Simulation summary

DFT (r2SCAN) gives SnScO2F [No. 99] a mean Bader basin volume (Sc) of 8.9 Å³, a mean Bader basin volume (Sn) of 21.8 Å³, a mean Bader basin volume (O) of 14.3 Å³ and a mean Bader basin volume (F) of 14.3 Å³.

DFT (r2SCAN) predicts that Cu3PSe2S2 [No. 31] has a mean Bader basin volume (Cu) of 14.1 Å³, a mean Bader basin volume (P) of 14.0 Å³, a mean Bader basin volume (Se) of 24.8 Å³ and a mean Bader basin volume (S) of 21.9 Å³.

DFT (r2SCAN) predicts that AlAg2La8 [No. 12] has a mean Bader basin volume (La) of 30.6 Å³, a mean Bader basin volume (Ag) of 34.7 Å³ and a mean Bader basin volume (Al) of 37.6 Å³.

r2SCAN+rVV10 gives YLaNa2Te4 [No. 10] a mean Bader basin volume (Na) of 10.2 Å³, a mean Bader basin volume (La) of 23.2 Å³, a mean Bader basin volume (Y) of 16.7 Å³ and a mean Bader basin volume (Te) of 50.2 Å³.

DFT (r2SCAN) predicts that InHf2 [No. 139] has a mean Bader basin volume (Hf) of 19.8 Å³ and a mean Bader basin volume (In) of 25.8 Å³.

DFT (r2SCAN) gives kappa-phase Re4Zr9B a mean Bader basin volume (Zr) of 17.6 Å³, a mean Bader basin volume (Re) of 23.2 Å³ and a mean Bader basin volume (B) of 19.6 Å³.

r2SCAN+rVV10 gives Bi2Pt2Ba [No. 139] a mean Bader basin volume (Ba) of 26.5 Å³, a mean Bader basin volume (Pt) of 26.6 Å³ and a mean Bader basin volume (Bi) of 25.4 Å³.

r2SCAN+rVV10 predicts that C7H13N13O5 [No. 2] has a mean Bader basin volume (C) of 7.1 Å³, a mean Bader basin volume (H) of 2.5 Å³, a mean Bader basin volume (O) of 18.0 Å³ and a mean Bader basin volume (N) of 13.4 Å³.

DFT (r2SCAN) gives SrSbF7 [No. 2] a mean Bader basin volume (Sr) of 17.1 Å³, a mean Bader basin volume (Sb) of 8.1 Å³ and a mean Bader basin volume (F) of 15.4 Å³.

r2SCAN+rVV10 predicts that BiBa5At5 [No. 12] has a mean Bader basin volume (Ba) of 32.0 Å³, a mean Bader basin volume (Bi) of 63.4 Å³ and a mean Bader basin volume (At) of 60.5 Å³.

DFT (r2SCAN) gives CsPbB3F12 [No. 8] a mean Bader basin volume (Cs) of 39.0 Å³, a mean Bader basin volume (Pb) of 19.8 Å³, a mean Bader basin volume (B) of 1.0 Å³ and a mean Bader basin volume (F) of 15.5 Å³.

r2SCAN+rVV10 gives PbSrLi2Br6 [No. 146] a mean Bader basin volume (Li) of 3.9 Å³, a mean Bader basin volume (Sr) of 20.3 Å³, a mean Bader basin volume (Pb) of 26.3 Å³ and a mean Bader basin volume (Br) of 38.9 Å³.

DFT (r2SCAN) gives Mg30CuBiO32 [No. 123] a mean Bader basin volume (Bi) of 15.0 Å³, a mean Bader basin volume (Cu) of 10.6 Å³, a mean Bader basin volume (Mg) of 4.5 Å³ and a mean Bader basin volume (O) of 14.2 Å³.

DFT (r2SCAN) predicts that ZnTlP3O9 [No. 57] has a mean Bader basin volume (Tl) of 33.4 Å³, a mean Bader basin volume (Zn) of 8.6 Å³, a mean Bader basin volume (P) of 2.9 Å³ and a mean Bader basin volume (O) of 16.3 Å³.

DFT (r2SCAN) predicts that CaAuSn [Imm2] has a mean Bader basin volume (Ca) of 14.2 Å³, a mean Bader basin volume (Au) of 30.1 Å³ and a mean Bader basin volume (Sn) of 27.7 Å³.

DFT (r2SCAN) predicts that beta-magnesium sulphate has a mean Bader basin volume (Mg) of 4.9 Å³, a mean Bader basin volume (S) of 3.3 Å³ and a mean Bader basin volume (O) of 14.9 Å³.

DFT (r2SCAN) gives Hf7As4 [No. 12] a mean Bader basin volume (Hf) of 16.8 Å³ and a mean Bader basin volume (As) of 23.2 Å³.

DFT (r2SCAN) gives KBaGdMo3O12 [C2] a mean Bader basin volume (K) of 18.5 Å³, a mean Bader basin volume (Ba) of 23.9 Å³, a mean Bader basin volume (Gd) of 14.2 Å³, a mean Bader basin volume (Mo) of 10.1 Å³ and a mean Bader basin volume (O) of 15.5 Å³.

r2SCAN+rVV10 gives ordered SrTe0.5Se2.5 [No. 18] a mean Bader basin volume (Sr) of 18.7 Å³, a mean Bader basin volume (Te) of 23.2 Å³ and a mean Bader basin volume (Se) of 31.2 Å³.

DFT (r2SCAN) predicts that Mg2Ca [No. 227] has a mean Bader basin volume (Ca) of 18.3 Å³ and a mean Bader basin volume (Mg) of 33.3 Å³.

DFT (r2SCAN) predicts that MnCrSi2 [No. 4] has a mean Bader basin volume (Cr) of 10.2 Å³, a mean Bader basin volume (Mn) of 10.9 Å³ and a mean Bader basin volume (Si) of 13.2 Å³.

DFT (r2SCAN) predicts that ZnYGe [No. 187] has a mean Bader basin volume (Y) of 16.6 Å³, a mean Bader basin volume (Zn) of 18.9 Å³ and a mean Bader basin volume (Ge) of 25.2 Å³.

DFT (r2SCAN) predicts that Zn4AgY5 [No. 123] has a mean Bader basin volume (Y) of 17.5 Å³, a mean Bader basin volume (Ag) of 30.3 Å³ and a mean Bader basin volume (Zn) of 27.7 Å³.

DFT (r2SCAN) predicts that AgSr3 [No. 123] has a mean Bader basin volume (Sr) of 40.2 Å³ and a mean Bader basin volume (Ag) of 47.5 Å³.

r2SCAN+U gives Cr2NiRbO8 [No. 147] a mean Bader basin volume (Rb) of 25.1 Å³, a mean Bader basin volume (Ni) of 7.4 Å³, a mean Bader basin volume (Cr) of 7.3 Å³ and a mean Bader basin volume (O) of 15.7 Å³.

DFT (r2SCAN) gives ZnRh2Ta [No. 139] a mean Bader basin volume (Ta) of 12.7 Å³, a mean Bader basin volume (Rh) of 17.0 Å³ and a mean Bader basin volume (Zn) of 11.3 Å³.

DFT (r2SCAN) gives InPd2Sc2 [No. 127] a mean Bader basin volume (Sc) of 11.1 Å³, a mean Bader basin volume (Pd) of 23.8 Å³ and a mean Bader basin volume (In) of 25.1 Å³.

r2SCAN+rVV10 predicts that C15H16N2O6 [No. 4] has a mean Bader basin volume (C) of 8.5 Å³, a mean Bader basin volume (H) of 5.9 Å³, a mean Bader basin volume (O) of 16.2 Å³ and a mean Bader basin volume (N) of 10.2 Å³.

DFT (r2SCAN) predicts that In2Sc4CN [No. 164] has a mean Bader basin volume (Sc) of 11.1 Å³, a mean Bader basin volume (In) of 32.5 Å³, a mean Bader basin volume (C) of 17.5 Å³ and a mean Bader basin volume (N) of 15.5 Å³.

DFT (r2SCAN) gives Am2GeMoO8 [No. 82] a mean Bader basin volume (Am) of 16.5 Å³, a mean Bader basin volume (Ge) of 7.4 Å³, a mean Bader basin volume (Mo) of 9.6 Å³ and a mean Bader basin volume (O) of 12.9 Å³.

DFT (r2SCAN) gives Ti5RuIr4 [P4/mmm] a mean Bader basin volume (Ti) of 8.9 Å³, a mean Bader basin volume (Ru) of 19.8 Å³ and a mean Bader basin volume (Ir) of 20.9 Å³.

r2SCAN+rVV10 gives Ta4Pd3S16 [C2/m] a mean Bader basin volume (Pd) of 14.0 Å³, a mean Bader basin volume (Ta) of 11.5 Å³ and a mean Bader basin volume (S) of 22.5 Å³.